At the r²SCAN+U (on a learned potential's structures, which DFT didn't relax again where its forces were small, with any size correction from that potential's own relaxations) level, Magnéli phase V4O7 shows a 3D percolation barrier for interstitial H migration of 1.385 eV.